Simulation summary

When La2ZnIn3 in Cm is calculated with r2SCAN, the magnetic moment per atom is 0.18 Bohr magnetons per atom.
We ran r2SCAN on a vacancy of S next to a vacancy of S in zinc-blende ZnS in F-43m and found that its metastable E(+3/+4) - E_VBM is 0.38 eV, its metastable E(+2/+3) - E_VBM is -0.06 eV, its metastable E(+1/+2) - E_VBM is 1.64 eV, its metastable E(0/+1) - E_VBM is 0.72 eV, its metastable E(−1/0) - E_VBM is 2.43 eV and its metastable E(−2/−1) - E_VBM is 2.21 eV.
When monoclinic Cr2 Na3 Sb1 Te6 in No. 12 is calculated with r2SCAN+rVV10, the minimum Cr–Te interatomic distance is 2.79 Å, the minimum Sb–Te interatomic distance is 3.01 Å and the minimum Na–Te interatomic distance is 3.09 Å.
When trigonal Cd1 O6 Sn1 Te1 in No. 149 is calculated with r2SCAN, the ΔEf is -1.42 eV/atom.